HSE06 hybrid DFT gives gamma-Fe2SiO4 (space group Fd-3m) a volume of the unit cell (Z = 8) of 557.8 Å³.
r2SCAN meta-GGA gives LuZn3As3 (lutetium zinc arsenide) (space group P-3m1) a unit-cell volume of 292.6 Å³ and a number of atoms in the cell of 14.
PET-OMAD-S (machine-learned potential) predicts that NaInGa4Se8 (sodium indium gallium selenide) (space group P-42m) has a unit cell volume of 375.1 Å³ and a number of atoms in the cell of 14.
PET-OMat-S (machine-learned potential) predicts that intermetallic NiCu (space group Pm-3m) has a unit cell volume of 22.48 Å³ and a number of atoms in the cell of 2.
r²SCAN+rVV10 gives Gd2Ni2Cl (gadolinium nickel chloride) (space group P63/mmc) a unit cell volume of 208.6 Å³ and a number of formula units Z of 2.
r2SCAN meta-GGA predicts that ReW2O9 (space group P-3m1) has a cell volume of 163.7 Å³, a number of atoms in the cell of 12 and a volume per atom of 13.64 Å³.
r2SCAN meta-GGA predicts that NaAlS2 (space group P-3m1) has a cell volume (4 atoms) of 71.80 Å³.
DFT (PBEsol) gives HfSe2 (space group Pnma) a unit cell volume of 240.4 Å³ and a number of formula units Z of 4.
r2SCAN meta-GGA predicts that Sr2PdZn4Si3 (space group P-4m2) has a cell volume (10 atoms) of 190.5 Å³ and a volume per atom of 19.05 Å³.
DFT (PBE) gives BaSrTe2 (barium strontium telluride) (space group P4/mmm) a cell volume V of 164.9 Å³ and a number of atoms in the cell of 4.
r2SCAN meta-GGA gives BaRh6B4 (barium rhodium boride) (space group P6/mmm) a unit cell volume of 158.2 Å³, a number of atoms in the cell of 11 and a volume per atom of 14.38 Å³.
r2SCAN meta-GGA predicts that HfGe3Si2N8 (space group R3m) has a volume of the conventional unit cell (hexagonal axes) of 419.3 Å³ and a number of atoms in the cell of 42.
r2SCAN meta-GGA predicts that Ca2VH6 (calcium vanadium hydride) (space group Fm-3m) has a unit cell volume (Z = 4) of 388.1 Å³.
MACE-MPA-0 (machine-learned potential) predicts that LaLuAl2O6 (lanthanum lutetium aluminum oxide) (space group P4/mmm) has a volume of the unit cell (Z = 1) of 104.6 Å³.
rVV10 gives In5GaSe6 (indium gallium selenide) (space group Cm) a cell volume (24 atoms) of 707.7 Å³ and a volume per atom of 29.49 Å³.
DFT (PBEsol) gives Ti2SiGe (space group P2/m) a conventional cell volume of 59.31 Å³, a number of atoms in the cell of 4 and a volume per atom of 14.83 Å³.
PET-MAD-S 1.6 (machine-learned potential) gives BaMgPH (space group P3m1) a unit cell volume (Z = 1) of 85.76 Å³.
r²SCAN+rVV10 predicts that Cd3ZnS4 (cadmium zinc sulfide) (space group I-42m) has a cell volume V of 375.4 Å³, a number of atoms in the cell of 16 and a volume per atom of 23.46 Å³.
DFT (PBE) predicts that CaInAs (space group P63/mmc) has a unit cell volume (Z = 2) of 158.4 Å³.
r²SCANh gives Sc3IrO6 (scandium iridium oxide) (space group R-3) a cell volume V (hexagonal axes) of 699.0 Å³, a number of formula units Z of 6 and a volume per atom of 11.65 Å³.
HSE06 hybrid DFT gives LaAu2GeSi (space group I4mm) a volume of the conventional unit cell of 201.4 Å³ and a number of formula units Z of 2.
r2SCAN meta-GGA predicts that LaFe4Si (space group Cmmm) has a cell volume V (12 atoms) of 186.6 Å³.
PET-OMat-S (machine-learned potential) gives Sc2Ir3Zn (space group P-3m1) a unit cell volume (Z = 1) of 95.24 Å³.
DFT (PBE) predicts that Pt2GeSi (space group Pmn21) has a unit-cell volume of 128.9 Å³ and a number of formula units Z of 2.
PET-OMAD-S (machine-learned potential) predicts that Al6P3AsSb2 (space group P3m1) has a unit cell volume of 281.8 Å³ and a number of formula units Z of 1.
r2SCAN meta-GGA predicts that VSCl (space group C2/m) has a unit cell volume (Z = 4) of 253.4 Å³ and a volume per atom of 21.12 Å³.
DFT (PBE) gives intermetallic LaNi2Sn2 (space group I4/mmm) a unit-cell volume of 212.2 Å³ and a number of atoms in the cell of 10.
HSE06 hybrid DFT predicts that Tl3TaSe4 (thallium tantalum selenide) (space group I-43m) has a volume of the conventional unit cell (16 atoms) of 516.0 Å³.
DFT (PBEsol) predicts that intermetallic AgCu (space group C2/m) has a cell volume of 112.4 Å³ and a number of atoms in the cell of 8.
DFT (PBEsol) gives Nb9AsO25 (space group P4/n) a unit cell volume of 942.4 Å³ and a number of formula units Z of 2.
PET-OMAD-S (machine-learned potential) predicts that In2ZrN2S2 (space group P-6m2) has a unit cell volume of 122.4 Å³ and a number of formula units Z of 1.
PET-OMat-S (machine-learned potential) predicts that Co2PtNiSi2 (cobalt platinum nickel silicide) (space group P-4m2) has a cell volume V (6 atoms) of 78.94 Å³ and a volume per atom of 13.16 Å³.